Calculated properties

compound; symmetry; functional; volume [Å³ per atom]
La₂TaPt₄Si₃; P-4m2; optB88-vdW; 19.3